DFT results

A neutral Ga-on-In antisite (Ga(In)) in In2Ga3As3Sb2 (space group I-4m2) (simulation box of 30 atoms) was studied in PBEsol, where its calculated gap between filled and empty levels equals 0.000 eV. Within WC, Mn2Au3Cu (space group P4/mmm) is found to have a density of states within about 0.4 eV of the Fermi level of 0.500 states/eV per atom and a largest spin moment on one atom of 3.920 μB. C9H10Br3NO (space group P-1) was studied in r2SCAN+rVV10, where its nearest neighbours (H–O) equals 1.00 Å, its nearest neighbours (C–H) equals 1.08 Å, its nearest neighbours (C–C) equals 1.33 Å, its nearest neighbours (C–O) equals 1.38 Å, its nearest neighbours (C–N) equals 1.49 Å and its nearest neighbours (C–Br) equals 1.88 Å. Within r2SCAN+rVV10, the cubic V(110)/hexagonal V2GaC(0001) interface is found to have a work of separation of 5.40 J/m², a shortest distance across of 2.41 Å and a contact potential of 0.156 eV. SrMg4S2O3 (space group Cm) was studied in r2SCAN, where its mean electron effective mass equals 0.34 electron masses. Within r2SCAN, Pd2In2O7 (space group Fd-3m) (T/K = 600) is found to have a lattice thermal conductivity of 5.6 W/(m K), an isotopically pure lattice thermal conductivity of 5.6 W/(m K), a lattice thermal conductivity in 100 nm grains of 3.5 W/(m K), a lattice thermal diffusivity of 1.6 mm²/s, an isochoric heat capacity of 3.40 MJ/(m³ K) and a heat capacity weighted anharmonic linewidth percent of frequency of 3.4. R-3m CdCl2(0001) on Fd-3m Ge(100), fit 2 was studied in r2SCAN+rVV10 with HSE06 band edges, where its valence offset (film less substrate) equals -4.41 eV and its conduction offset (film less substrate) equals -0.224 eV. K2Sc2SnS6 (space group C2/m) was studied in r2SCAN+rVV10, where its formation energy equals -1.6 eV per atom. TlMg2OsO6 (space group P-1) was studied in HSE06, where its volume equals 12 Å³ per atom. K3PbS3 (space group C2/m) was studied in r2SCAN+rVV10, where its volume equals 31 Å³ per atom. C4H8ClN5 (space group P-1) was studied in r2SCAN+rVV10, where its mean Bader basin volume (C) equals 6.2 Å³, its mean Bader basin volume (H) equals 4.0 Å³, its mean Bader basin volume (N) equals 15.2 Å³ and its mean Bader basin volume (Cl) equals 35.5 Å³. Within r2SCAN + spin-orbit coupling, holes in AgInTeSe (space group I212121) (remark: The undoped crystal's own electrons and holes change the coefficient by 10 μV/K or more up to 10¹⁸ per cm³ at 600 K and up to 10¹⁹ at 900 K, and the second set's often at heavier doping and lower temperature too. Those values, of which some even have their sign reversed, hang on the gap, and on giving electrons and holes the same relaxation time. r2SCAN usually makes a gap too narrow. HSE06 gives these bands a gap of 0.81 eV) is found to have a Seebeck coefficient at 600 K (doping 1e+18 per cm³) of 257 μV/K, a Seebeck coefficient at 600 K (doping 1e+19 per cm³) of 385 μV/K, a Seebeck coefficient at 600 K (doping 1e+20 per cm³) of 207 μV/K and a Seebeck coefficient at 600 K (doping 1e+21 per cm³) of 84 μV/K. TiMn2P12 (space group C2/c) was studied in r2SCAN, where its shear modulus equals 109 GPa, its Young's modulus equals 255 GPa, its Poisson ratio equals 0.17, its density equals 3.93 g/cm³, its hydrostatic bulk modulus equals 127 GPa and its universal anisotropy index equals 0.16. Within Boltzmann equation in r2SCAN, PtTiO4 (space group Pnma) (temperature: 300) is found to have a mean lattice thermal conductivity at 300 K by the Boltzmann equation in r2SCAN of 10.16 W/(m K), a lattice thermal conductivity in r2SCAN at 300 K in the worst direction of 1.74 W/(m K), a ratio of the lattice thermal conductivity in r2SCAN at 300 K in the best direction to that in the worst of 12.4, a mean width of the phonons, as a share of their frequency, in r2SCAN at 300 K of 4.4 % and a share of the lattice thermal conductivity that is tunnelling between modes at 300 K by the Boltzmann equation in r2SCAN of 5.00 %. Within r2SCAN, Ag2Au4Sn3 (space group C2/m) is found to have a field gradient Vzz (Ag) of 4.97 ×10²¹ V/m² and a field gradient's asymmetry (Ag) of 0.02. As2Te5 (space group C2/m) (T/K = 300) was studied in r2SCAN+rVV10, where its median speed (heat carriers along the best direction) equals 1.4 km/s and its median lifetime (heat carriers along the best direction) equals 6.1 ps.